magnesium titanium tantalum oxide (Mg₂TiTa₂O₈) [#15]; r2SCAN+U; Ti spin moment magnitude (with SOC) 1.30 μ_B